Simulation summary

Formula & Space group & Method & Result \\
\hline
TiNb$_{2}$C$_{2}$ & Immm & LDA & conventional cell volume (10 atoms) 124.3 Å³ \\
Sr$_{2}$MnInO$_{5}$ & Ima2 & r2SCAN & unit-cell volume 495.0 Å³; number of atoms in the cell 36; volume per atom 13.75 Å³ \\
CrHS$_{2}$ & R3m & PBE & unit cell volume (hexagonal axes) 195.4 Å³; number of atoms in the cell 12 \\
KZnInF$_{6}$ & P$\bar{3}$1c & r2SCAN & cell volume V (18 atoms) 295.2 Å³; volume per atom 16.40 Å³ \\
BaLa$_{2}$CrO$_{5}$ & Immm & r²SCAN+U & unit-cell volume 286.0 Å³; number of atoms in the cell 18 \\
LiLuH$_{3}$ & P6$_{3}$/mmc & r2SCAN & volume of the unit cell 101.4 Å³; number of atoms in the cell 10; volume per atom 10.14 Å³ \\
Sn$_{3}$Pb$_{3}$Se$_{5}$Te & P4mm & PET-OMAD-S (machine-learned potential) & cell volume (12 atoms) 340.9 Å³ \\
TmAuTe$_{2}$ & P$\bar{3}$m1 & r²SCAN+rVV10 & volume of the unit cell (Z = 1) 108.3 Å³ \\